| Formula | Space group | Functional | Maximal altermagnetic spin-splitting energy [eV] | Mean altermagnetic spin-splitting energy ⟨ΔE⟩ [eV] | Energy of the lowest non-altermagnetic order relative to the lowest altermagnetic order [meV per magnetic atom] |
|---|---|---|---|---|---|
| FeTiO3F | Cc | r²SCAN+U | 0.68 | 0.117 | 17.9 |
| rhombohedral FeF3 | - | r²SCAN+U | 0.14 | 0.014 | 41.3 |